Computed values

rhombohedral BaTiO3 [R3m], C on O's site | HSE06 hybrid DFT | transition level above valence band (+4/+1): 2.74 eV | transition level below conduction band (+4/+1): 1.46 eV
Tb₂SiCl₂ [P-3m1], Tbᵢ | HSE06 hybrid DFT (remark: 4f levels left out) | transition level above valence band (+3/+2): 0.07 eV | transition level below conduction band (+3/+2): 0.12 eV
TaYSr₂O₆ [P2₁/c], Ti_Ta | HSE06 hybrid DFT | transition level above valence band (+1/-1): 1.22 eV | transition level below conduction band (+1/-1): 4.26 eV | transition level above valence band (-1/-2): 5.06 eV | transition level below conduction band (-1/-2): 0.41 eV
β-Ga₂O₃ [C2/m], As_Ga, lattice site 4i, frac. coords [0.34, 0, 0.19] | DD-RSH-CAM (remark: further charges may be stable) | transition level above valence band (+2/0): 4.09 eV | transition level below conduction band (+2/0): 1.64 eV